Pb<sub>2</sub>TiZrO<sub>6</sub> (space group Pmm2)
functional: MACE-MPA-0 (machine-learned potential)
remark: doubtful: it relaxed to a cell whose proportions differ from the given one's by over 8%
unit cell volume (10 atoms): 147.3 Å³

LaCoAl<sub>6</sub> (space group P4/mmm)
functional: PET-OMat-S (machine-learned potential)
unit cell volume (Z = 1): 149.8 Å³